Computed values

We ran strained cells' levels (r2SCAN, without spin-orbit coupling) on ZnBe2S3 (space group Imm2) (temperature: 300, bands: hse06, carriers: holes, doping: 19) and found that its valence-band deformation potential is 2.9 eV.